Simulation summary

| Formula | Space group | Method | Remark | Result |
|---|---|---|---|---|
| ZnAl2Se4 | Fd-3m | r2SCAN | - | net magnetic moment μ 0.00 Bohr magnetons per atom |
| Nowotny–Juza LiNZn | - | r2SCAN | - | Kurtz–Perry effective second-harmonic generation coefficient d_KP 20.7 pm/V; largest nonlinear optical coefficient d with fundamental and second harmonic polarised in the same direction 28.3 pm/V; n 2.537; Miller's rule coefficient Δ 0.129 pm/V |
| Hf4Rh3Zn intermetallic | I4/mmm, No. 139 | r2SCAN | - | bandwidth of hyperbolic dispersion 0.00 eV; average interband ε₂ between 800 and 2500 nm 42 |
| CdCu2S3SiTe | Cm, No. 8 | r2SCAN + SOC | The undoped crystal's own electrons and holes change the coefficient by 10 μV/K or more up to 10¹⁸ per cm³ at 900 K, and the second set's often at heavier doping and lower temperature too. Those values hang on the gap, and on giving electrons and holes the same relaxation time. r2SCAN usually makes a gap too narrow. HSE06 gives these bands a gap of 1.70 eV | S (undoped, 600 K) -521 uV/K; S (undoped, 900 K) -363 uV/K |
| SmTi2AlN | P4/mmm | PBEsol | - | unit cell dimension a 4.179 Å; length of lattice vector c 4.697 Å; volumetric mass density 5.813 g/cc; average nearest-neighbor distance 2.314 Å; distance from samarium to the closest atom in its first coordination shell 2.348 Å; maximum first-shell Sm–neighbour separation r_max 2.348 Å |
| Ho2O2Sb | I4/mmm, No. 139 | r2SCAN | - | n(Ho 5d) per atom summed over filled states 1.4; centroid of the occupied Ho 5d PDOS (E_F = 0) -4.47 eV; n(Sb 5s) per atom summed over filled states 1.7; centroid of the occupied Sb 5s PDOS (E_F = 0) -8.96 eV; n(Sb 5p) per atom summed over filled states 3.8; centroid of the occupied Sb 5p PDOS (E_F = 0) -1.98 eV |
| RbCe2O4 | Cmcm | r2SCAN+U | - | calculated full band gap of the gapped spin channel 3.34 eV |
| C28H30MnN4O8 | P-1 | r2SCAN+rVV10 | - | splitting between the top valence band and the next same-spin band 0.35 eV; energy distance to the opposite-spin VBM 2.05 eV |